r2SCAN run on orthorhombic WNbSrO6 in No. 31 (remark: the magnetic order is undecided) finished: magnetic moment = 0.4 μB per formula unit
r2SCAN run on trigonal V2Ni3S6 in No. 162 finished: net moment = 1.9 μB/formula unit
r2SCAN+rVV10 run on orthorhombic GaSr3P3 in No. 64 finished: total spin moment = 0.00 μB/formula unit
PBE run on cubic OsCaBaH6 in No. 216 finished: magnetic moment per formula unit = 0.00 μB
r2SCAN+U run on CrF2 in Pbcn finished: net moment = 4.00 μB/formula unit
PBE run on rhombohedral NbKF6 in No. 160 finished: magnetic moment per formula unit = 0.00 μB
r2SCAN run on orthorhombic VZnLiO4 in No. 63 finished: net moment per formula unit = 0.00 μB
r2SCAN run on rhombohedral LiNa3 in No. 166 finished: net moment = 0.00 μB/formula unit
r2SCAN run on hexagonal Ca3Li2N6 in No. 193 (remark: the magnetic order is undecided) finished: total magnetic moment per formula unit = 0.31 μB
r2SCAN run on monoclinic CoFeH in No. 10 (remark: the magnetic order is undecided) finished: total magnetic moment per formula unit = 4.8 μB
r2SCAN+U run on monoclinic Fe2CaO4 in No. 4 finished: total spin moment = 0.00 μB/formula unit
HSE06 run on Hf3ZrCo4Ni4In4 in P-43m (remark: another spin order may be lower) finished: total spin moment = 8.0 μB/formula unit